ZnRh2Cr in P4/mmm / r2SCAN meta-GGA / interband contribution to ε_2 at 3 eV: 18 / interband contribution to ε_2 at 5 eV: 7.1